With r²SCAN, we obtain for URhGeO (space group No. 129) an energy above the hull (EAH) of 22 meV per atom, a cohesive energy per atom of 6.22 eV per atom, a N(E_F) of 0.59 per eV per atom, a γ_band of 5.56 mJ/(mol K²), a density of 10.69 g/cc and an energy of formation including the spin-orbit interaction of -1.807 eV per atom.
With PBEsol, we obtain for La2CaTiO6 (lanthanum calcium titanium oxide) (space group No. 148) a lowest zone-centre optic mode frequency (negative when imaginary) of 59.04 cm^-1, an average linear CTE at 300 K of 2.990 10⁻⁶/K, a Grüneisen coefficient at a temperature of 300 K of 0.429, a C_P(T = 300 K) of 204.5 J/(mol K) and a S_298.15 of 237.1 J/(mol K).
With r²SCAN, we obtain for La2Pt4GaP3 (space group P-4m2) an energy above the hull (EAH) of 109 meV per atom, a cohesive energy per atom of 5.47 eV per atom, a N(E_F) of 0.36 per eV per atom, a γ_band of 8.6 mJ/(mol K²), a density of 11.11 g/cc and an energy of formation including the spin-orbit interaction of -1.098 eV per atom.
Calculations on Sr2Cu7Al12 intermetallic (space group No. 147) with r²SCAN yield an energy above the hull (EAH) of 88 meV per atom, a cohesive energy per atom of 3.75 eV per atom, a N(E_F) of 0.30 per eV per atom, a γ_band of 14.9 mJ/(mol K²) and a density of 4.45 g/cc.
With r²SCAN, we obtain for Au3P (gold phosphide) (space group No. 59) an energy above the hull (EAH) of 264 meV per atom, a cohesive energy per atom of 3.23 eV per atom, a N(E_F) of 0.25 per eV per atom, a γ_band of 2.40 mJ/(mol K²), a density of 13.99 g/cc and an energy of formation including the spin-orbit interaction of 0.183 eV per atom.
With r²SCAN, we obtain for Bi2O2Te (space group No. 139) an entropy of lattice vibrations at 50 K of 36.5 J/(mol K), an entropy of lattice vibrations at 100 K of 81.0 J/(mol K), an entropy of lattice vibrations at 200 K of 144.0 J/(mol K), an entropy of lattice vibrations at 298 K of 188.0 J/(mol K), an entropy of lattice vibrations at 600 K of 271.0 J/(mol K) and an entropy of lattice vibrations at 1000 K of 333.5 J/(mol K).
With r²SCAN, we obtain for Cu2ZrSi (copper zirconium silicide) (space group No. 63) an energy above the hull (EAH) of 81 meV per atom, a cohesive energy per atom of 4.99 eV per atom, a N(E_F) of 0.33 per eV per atom, a γ_band of 3.12 mJ/(mol K²) and a density of 7.05 g/cc.
Calculations on Nb2C (niobium carbide) (space group No. 58) with r²SCAN yield an energy above the hull (EAH) of 11 meV per atom, a cohesive energy per atom of 7.41 eV per atom, a N(E_F) of 0.40 per eV per atom, a γ_band of 2.82 mJ/(mol K²) and a density of 7.82 g/cc. In experiments on Nb2C (hexagonal), the density is 7.8 g/cm³ (298 K). In experiments on Nb2C (hexagonal, P63/mmc), the cohesive energy is 8.1 eV per atom (atomization energy from thermochemical data at 298 K). In experiments on NbC0.5 (alloy, orthorhombic), the Sommerfeld coefficient is 0.839 mJ/(mol K²).
Calculations on LaCoTeO6 (space group No. 182) with first-order quasi-harmonic phonons in HSE06 (with r2SCAN's k-mesh correction) yield a HSE06 direction-averaged linear CTE at 300 K of 4.1 10⁻⁶/K, an average linear CTE (300–1000 K, HSE06) of 5.3 10⁻⁶/K, a Grüneisen γ (300 K, HSE06) of 0.81, a thermal pressure coefficient γ_V at 300 K calculated with HSE06 of 1.88 MPa/K, a Reuss bulk modulus B_R at 300 K (HSE06) of 152.1 GPa and a HSE06 isobaric heat capacity at 300 K of 162.0 J/(mol K).
With PBEsol+DMFT, we obtain for V2W3CN4 (space group No. 156) an electronic heat capacity coefficient of 10.88 mJ/(mol K²).
Calculations on ordered Ga0.25Al0.75As (space group No. 215) with r²SCAN yield an entropy of lattice vibrations at 50 K of 5.0 J/(mol K), an entropy of lattice vibrations at 100 K of 16.8 J/(mol K), an entropy of lattice vibrations at 200 K of 39.2 J/(mol K), an entropy of lattice vibrations at 298 K of 56.0 J/(mol K), an entropy of lattice vibrations at 600 K of 88.8 J/(mol K) and an entropy of lattice vibrations at 1000 K of 113.8 J/(mol K).
With r2SCAN, harmonic, we obtain for Zr2Au intermetallic (space group No. 12) (element: Au) an upper edge divided by lower edge of the lowest-frequency gap in the r2SCAN phonon spectrum (set to 1 without a gap) of 1, a zero-point energy (ZPE) calculated with r2SCAN of 23.8 meV per atom, a vibrational contribution to the entropy at 298 K using the r²SCAN functional of 121.5 J/(mol K), a centroid of the Au-projected phonon DOS calculated with r2SCAN of 71 cm^-1, a r²SCAN average force constant of gold of 68 N/m and a r2SCAN rms vibrational amplitude of Au per Cartesian direction at 0 K of 0.03689 angstrom.
With r²SCAN, we obtain for TiIr3Zn2 intermetallic (space group No. 65) an energy above the hull (EAH) of 7 meV per atom, a cohesive energy per atom of 5.46 eV per atom, a N(E_F) of 0.18 per eV per atom, a γ_band of 2.52 mJ/(mol K²), a density of 15.06 g/cc and an energy of formation including the spin-orbit interaction of -0.601 eV per atom.
With r²SCAN, we obtain for Ag3Sn with 3 of 6 Sn atoms replaced by Bi a (V_compound − V_elements)/V_elements of -6.31 %, a formation enthalpy ΔH_f of 0.0336 eV/atom and a signed distance to the convex hull of competing phases (negative if stable) of 0.040 eV/atom.
With r2SCAN+rVV10, harmonic, at constant volume, we obtain for SrPtAs (strontium platinum arsenide) (space group No. 198) a C_V(298 K) from r2SCAN harmonic phonons of 71.7 J/(mol K).
With r2SCAN+U, we obtain for BaNiMo2O8 (barium nickel molybdenum oxide) (space group No. 148) a C_V,m at 50 K of 55 J/(mol K), a C_V,m at 100 K of 118 J/(mol K), a C_V,m at 200 K of 190 J/(mol K), a C_V,m at 298 K of 227 J/(mol K), a C_V,m at 600 K of 274 J/(mol K) and a C_V,m at 1000 K of 289 J/(mol K).
With r²SCAN, we obtain for monoclinic K1.5Na0.5CrO4 a C_V,m at 50 K of 42.7 J/(mol K), a C_V,m at 100 K of 81.2 J/(mol K), a C_V,m at 200 K of 116.9 J/(mol K), a C_V,m at 298 K of 135.1 J/(mol K), a C_V,m at 600 K of 159.6 J/(mol K) and a C_V,m at 1000 K of 168.7 J/(mol K).
Calculations on W2Cr3Si (space group R-3m) with r²SCAN yield an energy above the hull (EAH) of 80 meV per atom, a cohesive energy per atom of 5.20 eV per atom, a N(E_F) of 0.81 per eV per atom, a γ_band of 11.40 mJ/(mol K²), a density of 11.87 g/cc and an energy of formation including the spin-orbit interaction of -0.020 eV per atom.
With r²SCAN, we obtain for SrPt5Sb2 (strontium platinum antimonide) (space group No. 71) an energy above the hull (EAH) of 107 meV per atom, a cohesive energy per atom of 4.93 eV per atom, a N(E_F) of 0.67 per eV per atom, a γ_band of 12.72 mJ/(mol K²), a density of 13.49 g/cc and an energy of formation including the spin-orbit interaction of -0.477 eV per atom.
With PBEsol+DMFT, we obtain for MoPt2Al4 (space group R-3m) (on the lattice of CrPt2Al4) an electronic heat capacity coefficient of 13.062 mJ/(mol K²).
With r²SCAN, we obtain for Cu2PS3 (space group No. 44) an energy above the hull (EAH) of 73 meV per atom, a cohesive energy per atom of 3.62 eV per atom, a N(E_F) of 0.18 per eV per atom, a γ_band of 2.58 mJ/(mol K²) and a density of 4.06 g/cc.
Calculations on glassy Sb16Te84 with r2SCAN+rVV10 (remark: a learned potential made the glass) yield a phonon entropy at 300 K of 6.24 k_B per atom and an energy of zero-point motion of 15.9 meV per atom.
With PBEsol+DMFT, we obtain for Fe2PdMn6 (space group C2/m) (remark: not the ground state) an electronic heat capacity coefficient of 86.958 mJ/(mol K²).
With PBEsol, we obtain for HfSn2GeO8 (space group No. 35) a lowest zone-centre optic mode frequency (negative when imaginary) of 94.54 cm^-1, an average high-frequency dielectric constant of 4.586, an average linear CTE at 300 K of 3.749 10⁻⁶/K, a Grüneisen coefficient at a temperature of 300 K of 0.858, a C_P(T = 300 K) of 225.5 J/(mol K) and a S_298.15 of 215.4 J/(mol K).